First-principles data

compound & space group & functional & result \\
\hline
NiInSn & Ima2 & GGA-PBEsol & unit cell volume 216.9 Å³; number of formula units Z 4; volume per atom 18.08 Å³ \\
Fr2RbSb & F-43m & r²SCAN+rVV10 & unit cell volume (Z = 4) 758.1 Å³ \\
InAlB2N4 & Pm & PET-MAD-S 1.6 (machine-learned potential) & unit cell volume 72.15 Å³; number of formula units Z 1; volume per atom 9.019 Å³ \\
Pb7SnSe8 & Fm-3m & GGA-PBEsol & unit cell volume 1798 Å³; number of atoms in the cell 64; volume per atom 28.10 Å³ \\
ZrFe2Sn & Fm-3m & HSE06 hybrid DFT & unit cell volume 235.2 Å³; number of formula units Z 4; volume per atom 14.70 Å³ \\
Ga2AlAs3 & P63mc & r2SCAN meta-GGA & unit cell volume (12 atoms) 273.7 Å³ \\
Pb3Bi2S6 & R-3m & r²SCAN+rVV10+SOC & unit cell volume (hexagonal axes, 33 atoms) 858.8 Å³; volume per atom 26.02 Å³ \\
Au2PbSb & P4/mmm & HSE06 hybrid DFT & unit cell volume 97.29 Å³; number of atoms in the cell 4 \\
bct Sn & I4/mmm & WC & unit cell volume 54.49 Å³; number of atoms in the cell 2 \\
RbCaCl3 & P4/mbm & PET-MAD-S 1.6 (machine-learned potential) & unit cell volume (Z = 2) 302.7 Å³ \\
Al2Ge & P6_3/mmc & r²SCAN+D3(BJ) & unit cell volume (Z = 2) 131.2 Å³; volume per atom 21.86 Å³ \\
FrCs3Cl4 & Cmmm & HSE06 hybrid DFT & unit cell volume (16 atoms) 709.7 Å³ \\
Li4SnO4 & C2/m & GGA-PBEsol & unit cell volume 187.4 Å³; number of formula units Z 2 \\
Mg3Ir3CuGa2 & P-62m & r2SCAN meta-GGA & unit cell volume 130.2 Å³; number of formula units Z 1 \\
NiCo2Al3 & P4/mmm & r2SCAN meta-GGA & unit cell volume 68.55 Å³; number of formula units Z 1; volume per atom 11.42 Å³ \\
MoW3S6 & Pm & SevenNet-l3i5 (machine-learned potential) & unit cell volume 165.7 Å³; number of formula units Z 1 \\
Ru2PdNiSiGe3 & Cm & PET-OMat-S (machine-learned potential) & unit cell volume (32 atoms) 472.0 Å³ \\
Ba4Zr3TiO12 & I4mm & HSE06 hybrid DFT & unit cell volume 568.4 Å³; number of formula units Z 2 \\
Mg6S2Te3Se & P1 & GGA-PBEsol & unit cell volume (12 atoms) 337.1 Å³; volume per atom 28.09 Å³ \\
SiC (carborundum) & Cm & GGA-PBE & unit cell volume 214.4 Å³; number of formula units Z 10; volume per atom 10.72 Å³ \\
Mg2LuTaO6 & R3 & GGA-PBEsol & unit cell volume (hexagonal axes) 342.6 Å³; number of formula units Z 3 \\
MoCo3GeSi3 & R3 & DFT-LDA & unit cell volume (hexagonal axes) 282.9 Å³; number of atoms in the cell 24 \\
IrGaS & Pmn2_1 & HSE06 hybrid DFT & unit cell volume (6 atoms) 96.89 Å³; volume per atom 16.15 Å³ \\
Al2CS & P-4m2 & r2SCAN meta-GGA & unit cell volume (Z = 1) 60.65 Å³ \\
NbAuGa & P6_3/mmc & MS1 & unit cell volume 98.69 Å³; number of formula units Z 2; volume per atom 16.45 Å³ \\
ordered Hf0.5Zr0.5O2 & P-4m2 & DFT-LDA & unit cell volume 64.35 Å³; number of atoms in the cell 6; volume per atom 10.72 Å³ \\
Na2Ti3O7 & P21/m & PET-OMATPES (a learned potential that was trained on r²SCAN), at its own relaxed structure and not DFT's & unit cell volume 289.2 Å³; number of atoms in the cell 24; volume per atom 12.05 Å³ \\
Cd4MnSe4Te & I-4 & r2SCAN meta-GGA & unit cell volume 584.4 Å³; number of atoms in the cell 20 \\
BaGa2Ge2 & I4/mmm & r2SCAN meta-GGA & unit cell volume 236.2 Å³; number of formula units Z 2 \\
TiV2O4 & Fd-3m & r²SCAN+U & unit cell volume 618.8 Å³; number of atoms in the cell 56 \\
Cd3HgTe4 & P-43m & PET-MAD-S 1.6 (machine-learned potential) & unit cell volume 282.3 Å³; number of formula units Z 1 \\
Cs4RbCuO2Te & P4/mmm & r2SCAN meta-GGA & unit cell volume (Z = 1) 330.9 Å³ \\